Simulation summary

crystal, space group, method, DOS at the Fermi level [per eV per atom]
intermetallic Y2RuRhGa, "Imm2, #44", r2SCAN meta-GGA, 0.53
MoAlSi, P3212, r2SCAN meta-GGA, 0.54
Bi2GeHf6, "P-62m, #189", r2SCAN meta-GGA, 0.37
La3Ga4Cl (lanthanum gallium chloride), "I4/mcm, #140", r2SCAN meta-GGA, 0.30